Cl5 Mg2 Rb1 (space group #63)
functional: r2SCAN+rVV10
convex hull distance ΔE_hull: 52 meV per atom
cohesive energy per atom: 3.60 eV per atom
density ρ: 2.69 g/cm3